[BEEF-vdW] WTe2 (tungsten ditelluride) [Pmn2_1]: local spin moment on W = 0.00 Bohr magnetons